| formula | symmetry | theory | result |
|---|---|---|---|
| monoclinic Ti7MnGe4 | C2/m, no. 12 | DFT (PBEsol) | cell volume 362.7 Å³; number of atoms in the cell 24 |
| orthorhombic Ge5C | Imm2, no. 44 | PET-OMat-S (machine-learned potential) | cell volume 231.1 Å³; number of formula units Z 2 |
| Ta2Au3 | I4/mmm | PET-OMAD-S (machine-learned potential) | cell volume (Z = 2) 169.5 Å³ |
| orthorhombic Mn3PtBe | P212121, no. 19 | DFT (r2SCAN) | cell volume (20 atoms) 270.2 Å³ |
| copper | - | DFT-LDA | cell volume 43.57 Å³; number of atoms in the cell 4 |
| orthorhombic ordered Si0.5Ge0.5 | Imm2, no. 44 | DFT (PBEsol) | cell volume (16 atoms) 342.6 Å³; volume per atom 21.41 Å³ |
| tetragonal Sc2O2Se | I4/mmm, no. 139 | DFT (PBEsol) | cell volume (Z = 2) 144.1 Å³ |
| Ag9Pd | P4/m | DFT (PBEsol) | cell volume (10 atoms) 163.6 Å³ |
| monoclinic PbSi5Ge6 | Cm, no. 8 | DFT (PBE) | cell volume (24 atoms) 562.7 Å³ |
| rhombohedral DyMn12B6 | R-3m, no. 166 | DFT (PBE) | cell volume (hexagonal axes) 587.1 Å³; number of formula units Z 3 |
| Sr2Zn4GeSi3 | P-4m2 | DFT (r2SCAN) | cell volume 194.1 Å³; number of formula units Z 1 |
| tetragonal PbBe4O5 | P-421m, no. 113 | r²SCAN+rVV10 | cell volume 189.2 Å³; number of formula units Z 2 |